DFT results

Al2Y in I4/mmm, No. 139
functional: MACE-MPA-0 (machine-learned potential)
cell volume V (6 atoms): 127.7 Å³
volume per atom: 21.28 Å³

Ba(N3)F in P63/mmc
functional: r²SCAN
unit cell volume (Z = 2): 196.3 Å³
volume per atom: 19.63 Å³

Pt5Al in C2/m
functional: r²SCAN
cell volume V (Z = 2): 179.9 Å³

Mn5B2As in I4/mcm
functional: r²SCAN
cell volume: 340.5 Å³
number of atoms in the cell: 32
volume per atom: 10.64 Å³